DFT results

| Crystal | Space group | Theory | Net magnetic moment [μB per formula unit] |
|---|---|---|---|
| HfAu$_3$NaSe$_4$ | P-43m | r2SCAN+rVV10 | 0.00 |
| monoclinic Na3ScF7 | Cm, #8 | DFT-r2SCAN | 1.00 |